According to DFT-r2SCAN, LaCu2Ag2 (I4/mmm) has an EFG tensor eigenvalue Vzz for Cu of -5.50 ×10²¹ V/m², an asymmetry parameter of the electric field gradient at Cu of 0.00, an unsigned quadrupole coupling constant (QCC) of Cu of 29.3 MHz, a position of the highest-frequency peak in the copper NQR spectrum of 14.6 MHz, an EFG tensor eigenvalue Vzz for Ag of 0.85 ×10²¹ V/m² and an asymmetry parameter of the electric field gradient at Ag of 0.00. At the DFT-r2SCAN level, Co2ZnAl (P4/mmm) shows an interband ε2 at 3 eV of 11 and an interband ε2 at 5 eV of 13. At the r2SCAN+rVV10 level, AgSn2Te4 (R-3m) shows a Fermi-level DOS including spin-orbit effects of 0.35 per eV per atom. At the r2SCAN+rVV10 with HSE06 band edges level, Pm-3m RbMnF3(111) on P63/mmc MoTe2(0001) shows a valence band offset Ev(RbMnF3) − Ev(MoTe2) of -1.78 eV and a conduction band offset Ec(RbMnF3) − Ec(MoTe2) of 2.50 eV. At the DFT-r2SCAN level, Hf4TaN4 (I4/m) shows a shear modulus of 158 GPa and a modulus of elasticity of 395 GPa. At the r2SCAN+SOC level, holes in GaAlP2 (R3m) shows an absolute Seebeck coefficient S(T = 900 K) at doping level N = 1e+18 cm⁻³ of 706 μV K⁻¹, an absolute Seebeck coefficient S(T = 900 K) at doping level N = 1e+19 cm⁻³ of 508 μV K⁻¹, an absolute Seebeck coefficient S(T = 900 K) at doping level N = 1e+20 cm⁻³ of 313 μV K⁻¹ and an absolute Seebeck coefficient S(T = 900 K) at doping level N = 1e+21 cm⁻³ of 134 μV K⁻¹. At the SevenNet-0 (machine-learned potential) level, Ca5P8 (C2/m) ((001) biaxial strain, ε = +2%) shows a cell volume per atom of 23.1 Å3/atom. At the r2SCAN with HSE06 band edges level, an O antisite on the Cl site in DyMoO4Cl (C2/m) shows a 0–0 transition energy for hole capture starting from charge state -1 of 1.93 eV and a classical hole capture barrier (q = -1) of 0.07 eV. According to DFT-HSE06, Mg6SiO8 (Fm-3m) has a cell volume per atom of 9.5 Å3/atom. According to r2SCAN+rVV10, BiHg3SeS3Br (P63mc) has an E_hull (compound itself excluded from the hull) of 45 meV atom⁻¹. At the DFT-HSE06 level, Ni replacing Al in aluminum nitride (Fm-3m) shows a donor level (+/0) above Ev of 0.75 eV, a donor level (+/0) below Ec of 5.31 eV, an acceptor level (0/-) above Ev of 0.95 eV, an acceptor level (0/-) below Ec of 5.11 eV, a double acceptor level (-/2-) above Ev of 4.39 eV and a double acceptor level (-/2-) below Ec of 1.67 eV. At the r2SCAN+rVV10 with HSE06 band edges level, Fe on Mg's site in Mg3ZnSe4 (P-43m) (in the growth that favours it most) shows a formation energy at the VBM for charge state +2 of -0.20 eV, a formation energy at the VBM for charge state +1 of -0.88 eV, a formation energy at the VBM for charge state 0 of 0.35 eV and a formation energy at the VBM for charge state -1 of 3.56 eV.